Simulation summary

Ba2HfPbO6 (P4/mmm) was studied in PBEsol, where its cell volume V (10 atoms) equals 149.8 Å³.
Within MS2, hcp yttrium (P6<sub>3</sub>/mmc) is found to have a unit cell volume (2 atoms) of 66.60 Å³.
O'3-sodium nickel oxide (C2/m) was studied in vdW-DF3-opt2, where its unit-cell volume (8 atoms) equals 79.28 Å³.
Cr4GeO8 (C2/m) was studied in PBE+U, where its cell volume (26 atoms) equals 304.2 Å³.
InMoN<sub>2</sub> (R-3m) was studied in PBEsol, where its cell volume (hexagonal axes) equals 152.3 Å³ and its number of atoms in the cell equals 12.
Ga<sub>4</sub>N<sub>3</sub>As (Pmm2) was studied in PBE, where its conventional cell volume (8 atoms) equals 113.5 Å³.
Within EAM (force field), Co3Cu4Al5 (Cmm2) is found to have a volume of the conventional unit cell of 342.6 Å³ and a number of formula units Z of 2.
Within r2SCAN, MoN<sub>2</sub> (molybdenum dinitride) (P-6m2) is found to have a volume of the conventional unit cell of 28.35 Å³ and a number of formula units Z of 1.